First-principles data

r2SCAN+D3(BJ) run on Bi2CdS4 (space group R-3m, No. 166) finished: cell volume (hexagonal axes) = 510.1 Å³, number of atoms in the cell = 21, volume per atom = 24.29 Å³